First-principles data

Formula  Space group  System  Theory  Remark  Result
MnNaRbCl4  P21/m, monoclinic  -  HSE06 hybrid DFT  -  maximum absolute site-projected moment within Mn spheres 4.30 Bohr magnetons
WMgF6  R-3, rhombohedral  -  r2SCAN meta-GGA  the magnetic order is undecided  net magnetic moment μ 0.2 μB/atom
Pt8Fe2Mo  C2/m, monoclinic  -  r2SCAN meta-GGA  -  local magnetic moment on Mo -0.06 Bohr magnetons; local magnetic moment on Fe 3.45 Bohr magnetons
NdS (100) [Fm-3m]/Ta3N5 (001) [Cmcm]  -  -  r²SCAN+rVV10  this method failed a lab check: work of separation  interface separation energy 1.77 J/m^2
TaFeTe2  P21/c, monoclinic  -  r²SCAN+rVV10  -  Φ_monolayer 4.34 eV; net magnetic moment of the monolayer 2 μB per formula unit; layer thickness z_max − z_min from atomic coordinates 4.55 angstrom; bulk layer spacing d 7.43 angstrom; shortest interlayer contact 3.93 angstrom
VHSe  P21/m, monoclinic  -  r²SCAN+rVV10  -  Im ε_inter at ħω = 3 eV 11; Im ε_inter at ħω = 5 eV 8.3
BaAl2Te2Se2  Cccm  at 300 K  r²SCAN+rVV10  -  median vg of heat-carrying phonons along the κ_max direction 1.4 km/s; median lifetime of heat-carrying phonons along the direction of highest thermal conductivity 8.6 ps
Ta2CdBa3O9  P-3m1, trigonal  barium-site potassium, 2d (1/3, 2/3, z) with z = 0.34, growth limit where the defect's ΔHf is lowest  r²SCAN with HSE06 band edges  -  midgap formation energy -0.43 eV
In2Fe4NaSbO12  Pmma, orthorhombic  -  r²SCAN+U  -  average volume per atom 12 Å^3/atom
Rb3ErY2S6  C2/m  -  r²SCAN+rVV10  -  formation enthalpy -2.2 eV atom⁻¹
Pd5Fe4  P63/mcm, hexagonal  -  r2SCAN meta-GGA  -  density of states at the Fermi energy 0.69 per eV per atom
BiNdI6  C2, monoclinic  -  r²SCAN+rVV10  -  formation enthalpy -1.1 eV atom⁻¹